Calculated properties

Crystal, Symmetry, Theory, Result
Rh2In, Pnma, DFT (r2SCAN), volume of the unit cell 187.7 Å³; number of atoms in the cell 12; volume per atom 15.64 Å³
trigonal magnesium monoiodide (MgI), P-3m1, r2SCAN+rVV10, volume of the unit cell 146.3 Å³; number of formula units Z 2; volume per atom 36.57 Å³